First-principles data

DFT-HSE06 predicts that tetragonal SnRuBa2O6 [P4/mmm] (remark: doubtful) has a formation enthalpy of -2.01 eV/atom.
DFT-PBEsol predicts that hexagonal AlMo2TaB8 [P6/mmm] has a formation enthalpy of -0.38 eV/atom.